First-principles data

r2SCAN with HSE06 band edges gives a Mo atom occupying a Sb lattice site in Ba4Sb6O19 (I23) a (+1/0) donor level above the valence band of 1.65 eV and a (+1/0) donor level below the conduction band of 1.13 eV. DFT-r2SCAN gives Ta3RhBe8 (P3m1) a PDOS(EF) of tantalum 5d orbitals per eV per atom of Ta of 0.73 and a PDOS(EF) of rhodium 4d orbitals per eV per atom of Rh of 0.30. r2SCAN with HSE06's opening predicts that amorphous SiO2/largely crystalline HfO2 with an oxide layer of 50% Ag and 50% V (remark: a learned potential made the glass) has a calculated bandgap (slab calculation) of 2.687 eV. DFT-r2SCAN predicts that Ba4Al5 (P6_3/mmc) has a thermal expansion coefficient along the a axis at 300 K of 19.1 ×10⁻⁶ K⁻¹, an αb (300 K) of 19.1 ×10⁻⁶ K⁻¹ and a coefficient of thermal expansion (CTE) in the c direction at 300 K of 12.9 ×10⁻⁶ K⁻¹. r2SCAN+rVV10 predicts that Ba2AgAuP2 (P-6m2) has a PDOS(EF) of barium 5d orbitals per eV per atom of Ba of 0.013, a PDOS(EF) of silver 4d orbitals per eV per atom of Ag of 0.005, a PDOS(EF) of gold 5d orbitals per eV per atom of Au of 0.010 and a PDOS(EF) of phosphorus 3p orbitals per eV per atom of P of 0.025. r2SCAN+rVV10 gives GeI2/PbI2 bilayer a binding energy Eb of 8.91 meV Å⁻², an interlayer distance of 3.76 Å and an interfacial dipole shift of -0.00436 eV. DFT-r2SCAN gives Na5CuO2(CO3) (Pmm2) a formation energy of -1.53 eV per atom. DFT-r2SCAN gives ScHfS3 (P2_1/m) a shear modulus of elasticity of 36.8 GPa, a Young's modulus E of 92.8 GPa, a Poisson ratio of 0.26, a ρ of 5.06 g/cm^3, a bulk modulus of 62.1 GPa and an elastic anisotropy (universal index) of 1.1.